According to PBEsol, CrGdO4 zircon has a unit cell volume (Z = 4) of 321.0 Å³. At the PBEsol level, Sn in Imma shows a conventional cell volume of 107.5 Å³, a number of atoms in the cell of 4 and a volume per atom of 26.87 Å³. According to r2SCAN+rVV10, Sb4Se5Te in Cm has a conventional cell volume (20 atoms) of 577.6 Å³ and a volume per atom of 28.88 Å³. According to SevenNet-l3i5 (machine-learned potential), Ca2Pd2Au3 in C2/m has a cell volume (14 atoms) of 293.3 Å³ and a volume per atom of 20.95 Å³. According to PET-OMat-S+D3(BJ) (machine-learned potential), I4PbSn in P2/m has a conventional cell volume (Z = 1) of 246.5 Å³. At the r²SCAN level, InNScTiZn in Pmmm shows a conventional cell volume of 82.40 Å³ and a number of atoms in the cell of 5. According to PET-OMat-S (machine-learned potential), Co3Ir3W2 in P-6m2 has a conventional cell volume (Z = 1) of 107.1 Å³. According to r2SCAN+rVV10, Al2Ca4O11Si2 in C2 has a volume of the conventional unit cell (38 atoms) of 406.2 Å³. According to r2SCAN+D3(BJ)-ATM, KNa2BiBr6 in R3 has a unit cell volume (hexagonal axes, Z = 3) of 991.3 Å³. At the r2SCAN+rVV10 level, Fe2MgO4 in Imma shows a cell volume V (Z = 4) of 288.4 Å³. According to r²SCAN, Cu2Mg2Sc in P-1 has a cell volume of 91.90 Å³, a number of atoms in the cell of 5 and a volume per atom of 18.38 Å³. At the r²SCAN level, Ga2Hf3SiTa2 in Cmcm shows a volume of the conventional unit cell (32 atoms) of 574.1 Å³ and a volume per atom of 17.94 Å³.